DFT results

Task: estimate the r2SCAN result for ScAl2GaN4 (Cmmm, #65).
Answer: unit cell volume 150.7 Å³, number of formula units Z 2 and volume per atom 9.416 Å³

Task: estimate the HSE06 result for OsGe2 (C2/m).
Answer: unit cell volume (Z = 4) 185.9 Å³

Q: What does PET-MAD-S 1.6 (machine-learned potential) give for NaK2I3 (I4/mmm, #139)?
A: The volume of the unit cell (Z = 2) is 487.3 Å³.

Task: estimate the r2SCAN result for SrInMnO4 (I4mm, #107) (remark: not the ground state).
Answer: unit cell volume (Z = 2) 174.8 Å³

Q: What does r2SCAN give for Ti3Co2Zn (P4/mmm, #123)?
A: The cell volume (6 atoms) is 81.81 Å³ and the volume per atom is 13.63 Å³.

Q: What does PBEsol give for rock-salt GeS (Fm-3m, #225)?
A: The cell volume V is 151.5 Å³ and the number of formula units Z is 4.

Q: What does rev-vdW-DF2 give for berthierite (FeSb2S4) (Pnma, #62)?
A: The cell volume V (Z = 4) is 552.7 Å³ and the volume per atom is 19.74 Å³.

Q: What does HSE06 give for NbIn3 (Fmmm, #69)?
A: The cell volume is 330.4 Å³ and the number of formula units Z is 4.

Task: estimate the PBEsol result for Zr2Zn3Al3 (Pmmm, #47).
Answer: unit-cell volume (8 atoms) 130.8 Å³ and volume per atom 16.34 Å³

Task: estimate the PBE result for IrNi2CuPtAl5 (Cm, #8).
Answer: volume of the unit cell (20 atoms) 289.2 Å³

Task: estimate the PBE+D3 result for ordered In0.5Ga0.5Sb0.25P0.75 (Cmm2, #35).
Answer: volume of the unit cell (16 atoms) 410.1 Å³

Q: What does PBE give for C15 ZrMo2 (Fd-3m)?
A: The volume of the unit cell (Z = 8) is 441.1 Å³.